First-principles data

Formula, Space group, System, Functional, Remark, Result
InHgPSe, "R3m, #160", hole-type charge carriers, r²SCAN + spin-orbit coupling, "The undoped crystal's own electrons and holes change the coefficient by 10 μV/K or more up to 10¹⁸ per cm³ at 300 K, up to 10¹⁹ at 600 K and up to 10¹⁹ at 900 K, and the second set's often at heavier doping and lower temperature too. Those values, of which some even have their sign reversed, hang on the gap, and on giving electrons and holes the same relaxation time. r2SCAN usually makes a gap too narrow. HSE06 gives these bands a gap of 0.55 eV", (PF/τ)_max (300 K) 7.4 ×10¹⁰ W/(m K² s); (PF/τ)_max (600 K) 26 ×10¹⁰ W/(m K² s); (PF/τ)_max (900 K) 50 ×10¹⁰ W/(m K² s)
BeCdS2, "I-42d, #122", n-type carriers, HSE06 + spin-orbit coupling, -, (PF/τ)_max (300 K) 2.1 ×10¹⁰ W/(m K² s); (PF/τ)_max (600 K) 5.9 ×10¹⁰ W/(m K² s); (PF/τ)_max (900 K) 13 ×10¹⁰ W/(m K² s)
Sr2P2Se6, "P2_1/c, #14", n-type carriers, HSE06 + spin-orbit coupling, -, (PF/τ)_max (300 K) 14 ×10¹⁰ W/(m K² s); (PF/τ)_max (600 K) 27 ×10¹⁰ W/(m K² s); (PF/τ)_max (900 K) 32 ×10¹⁰ W/(m K² s)
Ga5As2PS3, Pmm2, electrons, HSE06 + spin-orbit coupling, -, (PF/τ)_max (300 K) 4.9 ×10¹⁰ W/(m K² s); (PF/τ)_max (600 K) 17 ×10¹⁰ W/(m K² s); (PF/τ)_max (900 K) 40 ×10¹⁰ W/(m K² s)
InHg2AgTe4, "I-42m, #121", hole-type charge carriers, HSE06 + spin-orbit coupling, -, (S²σ/τ)_max at T = 900 K subject to abs(S) ≥ 100 μV/K 27 ×10¹⁰ W/(m K² s)
TlHf2C, "P6_3/mmc, #194", hole-type charge carriers, r²SCAN + spin-orbit coupling, "The undoped crystal's own electrons and holes change the coefficient by 10 μV/K or more up to 10²¹ per cm³ at 300 K, up to 10²¹ at 600 K and up to 10²¹ at 900 K, and the second set's often at heavier doping and lower temperature too. Those values hang on the overlap, and on giving electrons and holes the same relaxation time. r2SCAN can close a real gap. HSE06 gives these bands no gap", (PF/τ)_max (300 K) 1.9 ×10¹⁰ W/(m K² s); (PF/τ)_max (600 K) 6.1 ×10¹⁰ W/(m K² s); (PF/τ)_max (900 K) 10 ×10¹⁰ W/(m K² s)
CdBa2As2, "Cmc2_1, #36", hole-type charge carriers, r²SCAN + spin-orbit coupling, "The undoped crystal's own electrons and holes change the coefficient by 10 μV/K or more up to 10¹⁸ per cm³ at 900 K, and the second set's often at heavier doping and lower temperature too. Those values hang on the gap, and on giving electrons and holes the same relaxation time. r2SCAN usually makes a gap too narrow. HSE06 gives these bands a gap of 1.03 eV", (PF/τ)_max (300 K) 4.6 ×10¹⁰ W/(m K² s); (PF/τ)_max (900 K) 22 ×10¹⁰ W/(m K² s)
Ga2S3, "Cm, #8", n-type carriers, HSE06 + spin-orbit coupling, -, (S²σ/τ)_max at T = 300 K subject to abs(S) ≥ 100 μV/K 5.7 ×10¹⁰ W/(m K² s)